PBEsol predicts that the tungsten nitride WN in P6_3mc has a unit cell volume (4 atoms) of 46.12 Å³.

HSE06 predicts that Ca2In6Cd intermetallic in P-3m1 has a unit cell volume of 242.6 Å³, a number of atoms in the cell of 9 and a volume per atom of 26.95 Å³.

r2SCAN+U predicts that the yttrium iron tungsten oxide YFeW2O8 in P-1 has a unit cell volume (Z = 2) of 283.4 Å³ and a volume per atom of 11.81 Å³.

r²SCAN predicts that Co2NiAl4 intermetallic in R-3m has a unit cell volume (hexagonal axes, 21 atoms) of 266.8 Å³ and a volume per atom of 12.71 Å³.

PBEsol gives RuRhAl4 in Cmmm (remark: doubtful: it relaxed to a cell whose proportions differ from the given one's by over 8%) a unit cell volume of 165.8 Å³ and a number of atoms in the cell of 12.

optB88-vdW predicts that InBiO2 in P63/mmc has a unit cell volume of 138.0 Å³ and a number of atoms in the cell of 8.

r2SCAN+rVV10 predicts that Sn3SeS3 in Cmcm has a unit cell volume (28 atoms) of 695.2 Å³.

r²SCAN predicts that CaCrB4 in Cmmm has a unit cell volume (24 atoms) of 239.8 Å³.

PBEsol predicts that P2WO6 in C2/m has a unit cell volume of 506.6 Å³ and a number of atoms in the cell of 36.

PBEsol predicts that NbAu4 in R-3m has a unit cell volume (hexagonal axes, Z = 3) of 256.3 Å³.

PBE predicts that the thulium gold silicide TmAuSi in P6_3/mmc has a unit cell volume (6 atoms) of 121.0 Å³ and a volume per atom of 20.17 Å³.

LDA predicts that MgZn2Te3 in Imm2 has a unit cell volume of 346.2 Å³ and a number of formula units Z of 2.

PET-OMat-S (machine-learned potential) gives Ba2Pd4PBi3 in P4mm a unit cell volume (Z = 1) of 262.9 Å³ and a volume per atom of 26.29 Å³.

r2SCAN+rVV10 gives the mercury zinc selenide Hg4ZnSe5 in R3m a unit cell volume (hexagonal axes, 30 atoms) of 829.5 Å³.

r²SCAN predicts that the potassium telluride KTe in P6_3/mmc has a unit cell volume (4 atoms) of 166.9 Å³.

LDA predicts that Nb2MoPt in Fm-3m has a unit cell volume of 255.6 Å³ and a number of atoms in the cell of 16.

HSE12s predicts that BiLa4AsPTe in P2/m has a unit cell volume of 253.4 Å³, a number of formula units Z of 1 and a volume per atom of 31.68 Å³.

PET-OMat-S (machine-learned potential) gives InAl2As2P in P3m1 a unit cell volume (12 atoms) of 293.4 Å³.

MS1 gives the hafnium boride Hf3B2 in P4/mbm a unit cell volume (10 atoms) of 143.0 Å³ and a volume per atom of 14.30 Å³.

PBEsol predicts that In2ZnGeN4 in Fmm2 has a unit cell volume of 426.4 Å³ and a number of atoms in the cell of 32.

PET-OMat-S (machine-learned potential) predicts that Ti3In in Pm-3m has a unit cell volume (4 atoms) of 72.33 Å³.

r²SCAN predicts that Cs2S2O7 in Imm2 has a unit cell volume of 448.8 Å³ and a number of formula units Z of 2.

GFN1-xTB (tight binding) predicts that Ge3C in P-6m2 has a unit cell volume (Z = 2) of 151.0 Å³ and a volume per atom of 18.87 Å³.

LDA predicts that MgYZn2Pb in I-4m2 has a unit cell volume (10 atoms) of 202.4 Å³.

optB88-vdW predicts that W2SSe3 in P3m1 has a unit cell volume of 124.2 Å³, a number of formula units Z of 1 and a volume per atom of 20.70 Å³.

HSE06 gives Ag12Bi3Sn intermetallic in P4/mmm a unit cell volume (16 atoms) of 324.4 Å³ and a volume per atom of 20.27 Å³.

SevenNet-l3i5 (machine-learned potential) predicts that the cadmium titanium manganese oxide Cd2TiMnO6 in P4/mmm has a unit cell volume (10 atoms) of 113.9 Å³ and a volume per atom of 11.39 Å³.

PET-OMat-S+D3(BJ) (machine-learned potential) gives the zirconium tin sulfide ZrSnS4 in P2/m a unit cell volume of 133.9 Å³ and a number of atoms in the cell of 6.

r2SCAN+rVV10 gives the tungsten molybdenum sulfide W17Mo3S38 in Imm2 a unit cell volume (116 atoms) of 2169 Å³.

HSE06 predicts that Al2K2As2O in P-1 has a unit cell volume (Z = 1) of 158.7 Å³ and a volume per atom of 22.68 Å³.

AM05 gives MgSiO3 in C2/m a unit cell volume of 185.6 Å³, a number of formula units Z of 4 and a volume per atom of 9.279 Å³.

PET-MAD-S 1.6 (machine-learned potential) gives Ti3NiSi4 in Pmm2 a unit cell volume of 112.4 Å³ and a number of formula units Z of 1.